r2SCAN gives K4MoO5 (space group P-1) a D_calc of 3.12 g cm⁻³ and an E_coh of 4.32 eV atom⁻¹.
r2SCAN predicts that cubic InPtNa2 (space group F-43m, no. 216) has a D_calc of 7.55 g cm⁻³, an E_coh of 2.86 eV atom⁻¹ and a DOS at EF of 0.412 per eV per atom.
r2SCAN+rVV10 predicts that orthorhombic PtK2S2 (space group Immm, no. 71) has a D_calc of 4.74 g cm⁻³, a formation energy ΔEcp relative to the most competing phases of -120 meV per atom and an E_coh of 3.94 eV atom⁻¹.
r2SCAN+rVV10 gives rhombohedral IrMgO3 (space group R-3, no. 148) a D_calc of 8.33 g cm⁻³, a formation energy ΔEcp relative to the most competing phases of 150 meV per atom and an E_coh of 5.25 eV atom⁻¹.
PBE predicts that tetragonal RaLi2Te2 (space group I4/mmm, no. 139) has a D_calc of 5.50 g cm⁻³ and an E_coh of 3.16 eV atom⁻¹.
PBEsol gives L12 TaCo3 (space group Pm-3m) (+1% uniaxial strain along [001]) a D_calc of 12.80 g cm⁻³, an average nearest-neighbor distance of 2.530 Å, a d_min(Ta–first shell) of 2.530 Å, a largest Ta–ligand distance in the first coordination shell of 2.547 Å and a mean lateral strain ε_lat of -0.322 %. When unstrained TaCo3 (α, Cu3Au type, Pm-3m) is measured, the density is 12.25 g/cm³ (X-ray density, metastable phase, X-ray diffraction).
r2SCAN predicts that trigonal MoRbCsO4 (space group P-3m1, no. 164) has a D_calc of 4.11 g cm⁻³, a formation energy ΔEcp relative to the most competing phases of 13 meV per atom and an E_coh of 4.90 eV atom⁻¹.
PBEsol predicts that NbW2 (space group P-3m1) has a D_calc of 15.76 g cm⁻³, an average nearest-neighbor distance of 2.756 Å, a length of lattice vector a of 4.508 Å, a unit cell dimension c of 2.757 Å and a mean bond length between the Nb site and its 8 nearest neighbours of 2.762 Å.
r2SCAN+rVV10 predicts that cubic Bi2K (space group Fd-3m, no. 227) has a D_calc of 7.22 g cm⁻³ and an E_coh of 2.40 eV atom⁻¹.
r2SCAN+rVV10 predicts that tetragonal K2Zn2O9S2 (space group I4, no. 79) has a D_calc of 2.99 g cm⁻³, a formation energy ΔEcp relative to the most competing phases of 62 meV per atom and an E_coh of 4.26 eV atom⁻¹.
r2SCAN gives hexagonal Sn3NbTh3Sb2 (space group P63/mcm, no. 193) a D_calc of 9.57 g cm⁻³, a formation energy ΔEcp relative to the most competing phases of 92 meV per atom, an E_coh of 5.00 eV atom⁻¹ and a DOS at EF of 0.57 per eV per atom.
r2SCAN+U predicts that orthorhombic zinc metavanadate (space group C2221, no. 20) has a D_calc of 2.01 g cm⁻³ and a formation energy ΔEcp relative to the most competing phases of 24 meV per atom. When ZnV2O6 (C2) is measured, the density is 4.38 g/cm³ (single crystal, X-ray density).
PBE+U gives rutile iron difluoride (space group P42/mnm, no. 136) a D_calc of 4.03 g cm⁻³. In the lab, it shows a density of 4.28 g/cm³ (rutile).
r2SCAN+rVV10 predicts that monoclinic Pd2SeS3 (space group Cc, no. 9) has a D_calc of 5.21 g cm⁻³, a formation energy ΔEcp relative to the most competing phases of 32 meV per atom and an E_coh of 3.78 eV atom⁻¹.
r2SCAN+rVV10 gives monoclinic PClF2 (space group P21/m, no. 11) a D_calc of 2.19 g cm⁻³, a formation energy ΔEcp relative to the most competing phases of 47 meV per atom and an E_coh of 3.60 eV atom⁻¹.
PBEsol gives hexagonal ZnCdS2 (space group P63mc, no. 186) a D_calc of 4.582 g cm⁻³, an average nearest-neighbor distance of 2.371 Å, a length of lattice vector a of 3.941 Å and a mean bond length between the Cd site and its 4 nearest neighbours of 2.492 Å.